[r2SCAN meta-GGA] ScHfCu2 [Fm-3m]: total spin moment per formula unit = 0.00 μB
[r2SCAN meta-GGA] Co3Ta2Se8 [Pbam]: net magnetic moment per formula unit = 3.00 μB
[r2SCAN meta-GGA] Pb2MgIrO6 [C2/m]: net magnetic moment = 0.00 μB/formula unit
[r2SCAN meta-GGA] Li10Cu2BN5 [C2/m]: total magnetic moment = 0.00 μB per formula unit
[r2SCAN meta-GGA] SrSiH [Cmcm]: total magnetic moment per formula unit = 0.00 μB
[r2SCAN+rVV10] Ag2GeTe3 [Imm2]: magnetic moment = 0.00 μB per formula unit
[r2SCAN+U+rVV10] Ba2Cr(BO3)2 [C2/m]: magnetic moment per formula unit = 0.00 μB
[r2SCAN meta-GGA] YTaGe [P4/nmm]: net magnetic moment = 0.67 μB/formula unit
[r2SCAN meta-GGA] Pm4Lu2O9 [C2/m] (remark: 4f moments left out): net moment = 0.00 μB/formula unit
[r2SCAN meta-GGA] MnRu3Ge6 [Pcc2]: net magnetic moment = 0.00 μB/formula unit
[r2SCAN+U] ilmenite-type zinc metatitanate [R-3]: net moment per formula unit = 0.00 μB
[HSE06 hybrid DFT] Na3LaO3 [P-31m]: total spin moment per formula unit = 0.00 μB
[r2SCAN meta-GGA] Fe3PbGe2 [Cmmm]: magnetic moment per formula unit = 0.00 μB
[r2SCAN+rVV10] Cs2Na2Bi2TeS3 [Pc]: magnetic moment = 0.00 μB per formula unit
[r2SCAN+rVV10] AuIrTeBr2 [P2_1/m]: total magnetic moment = 0.00 μB/formula unit
[HSE06 hybrid DFT] Zr4TaN7 [C2/m]: magnetic moment = 0.00 μB per formula unit